DFT-HSE06 run on Pb4SSe3 (P21/m) finished: volume of the conventional unit cell (16 atoms) = 459.1 Å³